{"compound": "Sc2BiTe", "space_group": "R-3m", "method": "r²SCAN+rVV10", "unit cell volume (hexagonal axes) [Å³]": 311.8, "number of formula units Z": 3, "volume per atom [Å³]": 25.98}
{"compound": "Cs3SbBr6", "space_group": "Fm-3m", "method": "revTPSS", "conventional cell volume [Å³]": 1919, "number of formula units Z": 4, "volume per atom [Å³]": 47.99}